Simulation summary

crystal	space group	functional	result
Sr4BiO7	P21	r2SCAN	spontaneous polarization 5.8 μC cm⁻²; upper bound on the polarization switching barrier 18.2 meV per atom; polar well depth ΔE per atom (upper bound) 18.2 meV per atom; upper limit on the intrinsic ferroelectric switching field Esw 62.1 MV/cm; energy difference ΔE (non-polar reference minus polar structure) 18.2 meV per atom
RbVBr3	P63cm	r2SCAN+U+rVV10	spontaneous polarization 0.0 μC cm⁻²; upper bound on the polarization switching barrier 0.0 meV per atom; polar well depth ΔE per atom (upper bound) 0.0 meV per atom; energy difference ΔE (non-polar reference minus polar structure) 0.0 meV per atom